{"formula": "FePt(001) on top of rhombohedral BaTiO₃(112̄0)", "xc": "r2SCAN+rVV10", "remark": "this method failed a lab check: work of separation", "work of interfacial separation [J/m2]": 1.19}
{"formula": "P-3m1 SrMg2Bi2(10-11) on P-3m1 TiS2(0001)", "xc": "r2SCAN+rVV10", "work of interfacial separation [J/m2]": 0.740, "shortest film–substrate distance [angstrom]": 2.54}
{"formula": "P63/mmc Ru(0001) on I-42d CdSnP2(110)", "xc": "r2SCAN+rVV10", "remark": "this method failed a lab check: work of separation", "work of interfacial separation [J/m2]": 2.91}
{"formula": "R-3m KPrO2(0001) on Imma Zn2SnO4(101) [spinel (111)]", "xc": "r2SCAN+rVV10", "work of interfacial separation [J/m2]": 1.36, "shortest film–substrate distance [angstrom]": 1.81, "interface dipole barrier [eV]": -2.52}
{"formula": "P-3m1 PtTe2(0001) on Cmcm Nb2B3(111)", "xc": "r2SCAN+rVV10", "work of interfacial separation [J/m2]": 1.23, "shortest film–substrate distance [angstrom]": 2.30, "contact potential difference (CPD) [eV]": 0.13}
{"formula": "Fddd TiSi2(111) on P-4m2 AlGaAs2(100) [zincblende (110)]", "xc": "r2SCAN+rVV10", "remark": "this method failed a lab check: work of separation", "work of interfacial separation [J/m2]": 1.05}
{"formula": "R-3m CuGaO2(11-20) on Pbam Ca2SnO4(010)", "xc": "r2SCAN+rVV10", "work of interfacial separation [J/m2]": 1.41, "shortest film–substrate distance [angstrom]": 1.89, "interface dipole barrier [eV]": 1.93}
{"formula": "AlN(112̄0) on top of Lu₂WO₆(101), fit 2", "xc": "r2SCAN+rVV10", "work of interfacial separation [J/m2]": 3.21, "shortest film–substrate distance [angstrom]": 1.70, "interface dipole barrier [eV]": -0.790}
{"formula": "Zn(101̄0) on top of ZnPdF₆(011̄2)", "xc": "r2SCAN+rVV10", "remark": "this method failed a lab check: work of separation", "work of interfacial separation [J/m2]": 2.84}
{"formula": "NbO(100) on top of Ti₅Si₄(001)", "xc": "r2SCAN+rVV10", "work of interfacial separation [J/m2]": 3.72, "shortest film–substrate distance [angstrom]": 2.08, "contact potential difference (CPD) [eV]": -0.13}
{"formula": "Mo₃Ge(110) on top of AlInP₂(100) [zincblende (110)]", "xc": "r2SCAN+rVV10", "remark": "this method failed a lab check: work of separation", "work of interfacial separation [J/m2]": 3.40}
{"formula": "Cu(100) on top of cubic LaAlO₃(100)", "xc": "r2SCAN+rVV10", "remark": "this method failed a lab check: work of separation", "work of interfacial separation [J/m2]": 1.32}